CsCuO (space group Cmcm), temperature: 900, bands: hse06, carriers: electrons, doping: 19
functional: derived from AMSET without the carriers' screening of phonons (r²SCAN's bands fitted to HSE06's, with spin-orbit coupling), and from the phonons' Boltzmann equation (r²SCAN+U)
dimensionless figure of merit at 900 K, optimised over electron concentration, with the phonon thermal conductivity scaled from 300 K: 0.62

B-Ta2O5
functional: DFT-r2SCAN
ratio of bulk to shear moduli (K/G): 1.79
v_l: 5.26 km s⁻¹
shear sound velocity: 2.98 km s⁻¹
average elastic wave velocity v_m: 3.31 km s⁻¹
Debye temp.: 431 K
minimal lattice thermal conductivity (k_min): 1.2 W/(m·K)
experiment: Ta2O5 (phase not stated): longitudinal speed of sound 4.8 km/s (textured sputtered film, surface acoustic waves), transverse speed of sound 2.6 km/s (textured polycrystalline sputtered film)

Mg2GaSn (space group P4/mmm, tetragonal), Mössbauer hyperfine parameters of 119Sn
functional: DFT-r2SCAN
δ_IS (Sn, rel. to CaSnO3 or SnO2): 2.22 mm/s
nuclear quadrupole splitting of Sn: 0.79 mm/s
V_zz(Sn): -9.53 ×10²¹ V/m²
electric field gradient asymmetry η at the tin nucleus: 0.00

Ba8Mg2Au (space group C2/m, monoclinic)
functional: DFT-r2SCAN
elastic constant C46: 1.4 GPa

galena (PbS) (space group Fm-3m)
functional: HSE06 with spin–orbit coupling
CBM effective mass: 0.11 m₀
experiment: electron mass 0.16 m_e (halite)

La3Ta2N6 (space group I4/mmm, tetragonal)
functional: DFT-r2SCAN
density of states within about 0.4 eV of the Fermi energy: 0.199 states/eV per atom

MgPt4PdSb (space group P4/mmm, tetragonal)
functional: DFT-r2SCAN
volume per atom: 16.9 Å3/atom

zinc-blende SiGe (space group F-43m), C on Si's site next to interstitial O, an ordered alloy
functional: DFT-HSE06
remark: C_Si–O_i(0) can rearrange into a lower defect; shallow levels aren't counted
q (only stable state): 0 e

1T-Ta2CS2 (space group P-3m1, trigonal)
functional: PBEsol with spin–orbit coupling
superconducting pairing gap: 0.20 meV
relative width of the superconducting gap distribution: 49 %
London penetration length: 62 nm
SC coherence length (ξ): 450 nm
Sommerfeld constant γ including the electron-phonon factor (1 + λ): 4.1 mJ/(K² mol of formula units)
DOS at E_F summed over both spin channels: 0.23 per eV per atom

CaPd4As3 (space group P4/mmm, tetragonal)
functional: DFT-r2SCAN
Fermi-level density of states: 0.45 per eV per atom

CsK2Sc9Te12 (space group P-31m, trigonal)
functional: r²SCAN+rVV10
volumetric mass density: 5.04 g/cc
formation energy with respect to competing phases: 13 meV atom⁻¹
cohesive energy: 4.35 eV atom⁻¹
N(E_F): 0.38 per eV per atom

glassy Al2O3-B2O3-SiO2-SrO (26.4 mol% SiO2, 20.7 mol% B2O3 and 8.3 mol% SrO, balance Al2O3)
functional: r²SCAN+rVV10
remark: a learned potential made the glass; this method failed its lab check; its conductivities tend to be low
vibrational thermal conductivity at 100 K in the Allen–Feldman model: 0.420 W/(m·K)
vibrational thermal conductivity at 150 K in the Allen–Feldman model: 0.611 W/(m·K)
vibrational thermal conductivity at 200 K in the Allen–Feldman model: 0.751 W/(m·K)
vibrational thermal conductivity at 250 K in the Allen–Feldman model: 0.855 W/(m·K)
vibrational thermal conductivity at 400 K in the Allen–Feldman model: 1.03 W/(m·K)
vibrational thermal conductivity at 500 K in the Allen–Feldman model: 1.09 W/(m·K)